Calculated properties

formula, theory, remark, result
trigonal GeO2(10-11) on top of In2O3(100), r2SCAN+rVV10 with HSE06 band edges, -, valence offset (film less substrate) -1.39 eV; conduction offset (film less substrate) 1.44 eV
SrCaSn(100) on top of ScBO3(10-11), r2SCAN+rVV10 with HSE06 band edges, -, valence offset (film less substrate) 5.14 eV; conduction offset (film less substrate) -0.563 eV
"ZrSe2(0001) on top of MoSe2(0001), fit 2", r2SCAN+rVV10 with HSE06 band edges, -, valence offset (film less substrate) -0.255 eV; conduction offset (film less substrate) -0.810 eV
RbTbSe2(0001) on top of cubic ZrO2(111), r2SCAN+rVV10 with HSE06 band edges, 4f levels left out, valence offset (film less substrate) 4.60 eV; conduction offset (film less substrate) 2.14 eV
CdSnAs2(110) on top of cubic CdS(110), r2SCAN+rVV10 with HSE06 band edges, -, valence offset (film less substrate) 1.40 eV; conduction offset (film less substrate) -0.521 eV
cubic HfO2(111) on top of Y3TaO7(110), r2SCAN+rVV10 with HSE06 band edges, -, valence offset (film less substrate) 0.17 eV; conduction offset (film less substrate) 0.54 eV
MgF2(100) on top of cubic ZrO2(111), r2SCAN+rVV10 with HSE06 band edges, -, valence offset (film less substrate) -3.20 eV; conduction offset (film less substrate) 1.43 eV
"P-4m2 CdZnTe2(112) [zincblende (110)] on P-4m2 InGaSb2(112) [zincblende (110)], fit 2", r2SCAN+rVV10 with HSE06 band edges, not checked against measurements, valence offset (film less substrate) -0.77 eV; conduction offset (film less substrate) 0.65 eV
"rhombohedral BaTiO3(11-20) on top of Si(100), fit 2", r2SCAN+rVV10 with HSE06 band edges, -, valence offset (film less substrate) -3.06 eV; conduction offset (film less substrate) -0.511 eV
HfSiO4(110) on top of Na4OI2(001), r2SCAN+rVV10 with HSE06 band edges, -, valence offset (film less substrate) -3.57 eV; conduction offset (film less substrate) 0.00 eV
CuGaS2(103) on top of CuBSe2(103), r2SCAN+rVV10, not checked against measurements, valence offset (film less substrate) -0.36 eV; conduction offset (film less substrate) -0.73 eV
PbSe(100) on top of orthorhombic perovskite BaTiO3(100), r2SCAN+rVV10 with HSE06 band edges, -, valence offset (film less substrate) 2.75 eV